Calculated properties

## TiAg [Pmma]
hybrid DFT (HSE06) results
unit-cell volume: 69.46 Å³
number of formula units Z: 2
volume per atom: 17.37 Å³

## CdBePo₂ [Pmn2₁]
hybrid DFT (HSE06) results
unit-cell volume: 247.8 Å³
number of formula units Z: 2
volume per atom: 30.98 Å³

## Ga4SeS3 [P3m1]
PBE+D3(BJ) results
unit-cell volume: 179.7 Å³
number of formula units Z: 1

## Co₃Fe₂Ge [P3̄m1]
DFT (r2SCAN) results
unit-cell volume (Z = 2): 138.8 Å³
volume per atom: 11.56 Å³

## Al₂CuAg [P4mm]
DFT (LDA) results
unit-cell volume: 58.07 Å³
number of atoms in the cell: 4

## Ga₂Ni₂MnTi [P6₃/mmc]
DFT (PBE) results
unit-cell volume (Z = 2): 159.5 Å³
volume per atom: 13.29 Å³

## ScLuO₃ [P6₃cm]
DFT (r2SCAN) results
unit-cell volume (30 atoms): 387.3 Å³

## La₆C₂BiSb [Fm3̄m]
DFT (PBEsol) results
unit-cell volume: 1082 Å³
number of atoms in the cell: 40